Computed values

[r2SCAN+rVV10] orthorhombic BaAgScSe3 (Pnma): n-type DOS effective mass = 1.3 m_e, conduction band effective density of states Nc at 300 K = 3.7e+19 cm⁻³, E_CB2 − E_CB1 = 0.00 eV, hole eff. mass = 0.61 m_e, density of states effective mass of holes = 0.72 m_e, effective density of states at the valence band edge at 300 K = 1.5e+19 cm⁻³